DFT results

[r2SCAN] rock salt BaTe (space group No. 225): cell volume = 354.6 Å³, number of formula units Z = 4
[r2SCAN0] triclinic hafnium tungsten oxide (Hf₇WO₁₆) (space group No. 1): cell volume = 271.4 Å³, number of atoms in the cell = 24
[rVV10] IrSnSe4 (space group C2/m): cell volume = 292.3 Å³, number of atoms in the cell = 12, volume per atom = 24.36 Å³
[r2SCAN] Cr3B4 (space group Immm): cell volume (14 atoms) = 114.8 Å³
[r2SCAN+rVV10] orthorhombic NiSi₂S₅ (space group No. 63): cell volume = 645.1 Å³, number of formula units Z = 4, volume per atom = 20.16 Å³
[r2SCAN] LiTi3O4 (space group Pm-3m): cell volume = 74.40 Å³, number of atoms in the cell = 8
[PBEsol] monoclinic strontium titanium niobium oxide (Sr₂TiNbO₆) (space group No. 12): cell volume = 246.6 Å³, number of atoms in the cell = 20
[CHGNet 0.3.0+D3(BJ) (machine-learned potential)] Sb2Te3 (space group R-3m): cell volume (hexagonal axes) = 474.2 Å³, number of formula units Z = 3